Calculations on B3 BeTe with GFN1-xTB (tight binding) yield a cell volume V (8 atoms) of 171.4 Å³ and a volume per atom of 21.42 Å³.
With r2SCAN+U, we obtain for rock-salt NiO a cell volume V of 73.20 Å³ and a number of formula units Z of 4.
With PBEsol, we obtain for Ru2Cu2Co in Immm a cell volume V (10 atoms) of 120.5 Å³.
With r2SCAN, we obtain for hexagonal Nb-Au-Al compound Nb<sub>2</sub>AuAl<sub>3</sub> in #194 a cell volume V (12 atoms) of 191.8 Å³.
Calculations on orthorhombic zirconium oxide ZrO<sub>2</sub> in #61 with rigid-ion Morse (force field) yield a cell volume V of 320.0 Å³, a number of atoms in the cell of 24 and a volume per atom of 13.33 Å³.
Calculations on cubic strontium iridium phosphide SrIrP in #198 with r2SCAN yield a cell volume V of 255.0 Å³, a number of atoms in the cell of 12 and a volume per atom of 21.25 Å³.
Calculations on fluorite ThO<sub>2</sub> with r2SCAN yield a cell volume V (Z = 4) of 175.9 Å³.
Calculations on GeO2 in I4/mmm with MACE-MPA-0 (machine-learned potential) yield a cell volume V of 344.8 Å³ and a number of formula units Z of 8.